Computed values

MgAgGa in P-62m
functional: r2SCAN
magnitude of C_Q(Ga): 21.5 MHz
highest pure quadrupole resonance frequency of gallium: 11.0 MHz

trigonal Sn2ZrS4Te2 in #164, at 4 GPa
functional: OFR2
density of states within about 0.2 eV of the Fermi energy: 0.276 states/eV per atom